Simulation summary

We ran r²SCAN+DMFT at 600 K with a fixed double counting, paramagnetic on Tc2FeB2 [P4/mbm] (double counting: fixed, kelvin: 600) and found that its energy gap from paramagnetic DMFT is 0.0 eV.
We ran PBEsol+DMFT at 600 K with a fixed double counting, paramagnetic on Mn2FeAl [Imm2] and found that its energy gap from paramagnetic DMFT is 0.0 eV, its maximum instantaneous local moment along a single axis (DMFT) is 3.09 Bohr magnetons and its long-time local moment from DMFT is 2.68 Bohr magnetons.
When Ti3NbC4 [Cmmm] is calculated with PBEsol+DMFT at 600 K with a fixed double counting, paramagnetic, the energy gap from paramagnetic DMFT is 0.0 eV, the mass renormalisation factor within DMFT is 1.07, the coefficient of the T-linear electronic heat capacity per formula unit in DMFT is 4.8 mJ/(mol K²), the maximum instantaneous local moment along a single axis (DMFT) is 1.64 Bohr magnetons and the maximum single-axis long-lived local moment of the paramagnetic phase from DMFT is 0.06 Bohr magnetons.
When ScZr2NbFe8 [P3m1] is calculated with r²SCAN+DMFT at 600 K with a fixed double counting, paramagnetic, the energy gap from paramagnetic DMFT is 0.0 eV, the maximum instantaneous local moment along a single axis (DMFT) is 1.97 Bohr magnetons and the maximum single-axis long-lived local moment of the paramagnetic phase from DMFT is 0.80 Bohr magnetons.
When La4Fe5Ru [C2/m] (double counting: fixed, bands: r2scan, kelvin: 600) is calculated with r²SCAN+DMFT at 600 K with a fixed double counting, paramagnetic, the energy gap from paramagnetic DMFT is 0.0 eV, the maximum single-axis long-lived local moment of the paramagnetic phase from DMFT is 1.34 Bohr magnetons and the maximum instantaneous local moment along a single axis (DMFT) is 2.21 Bohr magnetons.
We ran PBEsol+DMFT at 600 K with a fixed double counting, paramagnetic on Mg2HfMoCo4 [P4/mmm] (double counting: fixed, bands: pbesol, kelvin: 600) and found that its energy gap from paramagnetic DMFT is 0.0 eV, its mass renormalisation factor within DMFT is 1.76, its coefficient of the T-linear electronic heat capacity per formula unit in DMFT is 48.5 mJ/(mol K²), its maximum single-axis long-lived local moment of the paramagnetic phase from DMFT is 0.45 Bohr magnetons and its maximum instantaneous local moment along a single axis (DMFT) is 1.78 Bohr magnetons.
We ran r²SCAN+DMFT at 600 K with a fixed double counting, paramagnetic on Fe3Al4 [I4/mmm] and found that its energy gap from paramagnetic DMFT is 0.0 eV, its maximum instantaneous local moment along a single axis (DMFT) is 1.96 Bohr magnetons and its long-time local moment from DMFT is 1.11 Bohr magnetons.
We ran r²SCAN+DMFT at 600 K with U = 7.9 eV and a fixed double counting, paramagnetic on NdCo9Ga4 [I4/mcm] (u: 7.9, double counting: fixed, bands: r2scan, kelvin: 600) (remark: 4f levels left out; 4f moments left out) and found that its energy gap from paramagnetic DMFT is 0.0 eV, its maximum single-axis long-lived local moment of the paramagnetic phase from DMFT is 0.55 Bohr magnetons and its maximum instantaneous local moment along a single axis (DMFT) is 1.53 Bohr magnetons.